Calculated properties

When MgInGa₄Se₈ (space group F4̄3m, cubic) is calculated with MS-PBEl, the E_f is -0.5 eV/atom.
When Ti₆SnSb₂ (space group P6̄2m, hexagonal) is calculated with HSE (remark: doubtful: it includes the strain energy of another functional's geometry), the E_f is -0.4 eV/atom.
We ran r²SCAN on Fe₂SnSb₂ (space group C2/c, monoclinic) and found that its E_f is 0.2 eV/atom.
We ran SevenNet-0 (machine-learned potential) on CdPbAsSb (space group Cc, monoclinic) and found that its E_f is 0.0 eV/atom.
When Eu(TeO₃)I (space group P2₁/c, monoclinic) is calculated with r2SCAN+rVV10, the E_f is -1.9 eV/atom.
When Ti₃Cu₂In₃ (space group P6̄2m, hexagonal) is calculated with r²SCAN, the E_f is -0.2 eV/atom.
When ScPd5Au6 (space group Immm) is calculated with r²SCAN, the E_f is -0.4 eV/atom.
When Pb₄MgS₅ (space group I4, tetragonal) is calculated with WC (remark: doubtful: it includes the strain energy of another functional's geometry), the E_f is -0.8 eV/atom.
When Na3Tm3TeSe8 (space group R-3m) is calculated with r2SCAN+rVV10, the E_f is -1.6 eV/atom.
We ran GGA-PBEsol on Zr2VAuN (space group P4/mmm) and found that its E_f is -1.0 eV/atom.
We ran GGA-PBEsol on Mg₅TaO₆ (space group C2/m, monoclinic) (remark: doubtful: a missing or small moment may come from starting with too little spin, or none) and found that its E_f is -2.3 eV/atom.
When Sc₃ZnO (space group C2/m, monoclinic) is calculated with r²SCAN, the E_f is -1.4 eV/atom.
We ran r²SCAN on Zr36Cd15In3N19 (space group P3m1) and found that its E_f is -1.1 eV/atom.
When TaCuGaAl (space group Pmmm, orthorhombic) is calculated with r²SCAN, the E_f is -0.3 eV/atom.
We ran HSE on SrZn₂GaGe (space group Imm2, orthorhombic) (remark: doubtful: it includes the strain energy of another functional's geometry) and found that its E_f is -0.4 eV/atom.
We ran r2SCAN+U on KLi₂UCl₆ (space group C2/c, monoclinic) and found that its E_f is -2.1 eV/atom.
When Hf₂VS₄ (space group C2/m, monoclinic) is calculated with r²SCAN, the E_f is -1.6 eV/atom.
When Cu₅Sn (space group C2, monoclinic) is calculated with r2SCAN+SOC (remark: doubtful: it includes the strain energy of another functional's geometry), the E_f is 0.1 eV/atom.
We ran r²SCAN on Gd₃Mg₃Hg₂Zn (space group P6̄2m, hexagonal) and found that its E_f is -0.4 eV/atom.
We ran r²SCAN on Ba₂ErRuO₆ (space group Fm3̄m, cubic) and found that its E_f is -2.8 eV/atom.
We ran r²SCAN on Cs2AuCuTeSe (space group C2/m) (2 + 2 superlattice) and found that its E_f is -0.8 eV/atom.
When AuAl₆Si₂ (space group P6̄2m, hexagonal) is calculated with HSE (remark: doubtful: it includes the strain energy of another functional's geometry), the E_f is 0.0 eV/atom.
When Al3CO2 (space group P3) is calculated with r2SCAN+rVV10, the E_f is -1.8 eV/atom.
When FeSi (space group P21/c) is calculated with r²SCAN, the E_f is -0.3 eV/atom. When FeSi (P213) is measured, the formation enthalpy is -19 kcal/mol (298 K).
When Rb₃CeBi₂Se₆ (space group C2/m, monoclinic) is calculated with r2SCAN+rVV10, the E_f is -1.3 eV/atom.
We ran optB86b-vdW on LaAuSTe (space group R3̄m, rhombohedral) (remark: doubtful: it includes the strain energy of another functional's geometry) and found that its E_f is -1.3 eV/atom.
When cadmium carbodiimide (CdCN₂) (space group R3̄m, rhombohedral) is calculated with HSE, the E_f is 0.1 eV/atom.
When Sc5IrGa2 (space group I4/mcm) is calculated with r²SCAN, the E_f is -0.6 eV/atom.
When krypton dichloride (KrCl₂) (space group P4₂/mnm, tetragonal) is calculated with vdW-DF3-opt2, the E_f is -0.1 eV/atom.
When Zr₂CuSi (space group Pmn2₁, orthorhombic) is calculated with r²SCAN, the E_f is -0.6 eV/atom.
When W₃Nb (space group Pm3̄n, cubic) is calculated with LDA, the E_f is 0.2 eV/atom.
When ScAg₃ (space group Pmmn, orthorhombic) is calculated with r²SCAN, the E_f is -0.2 eV/atom.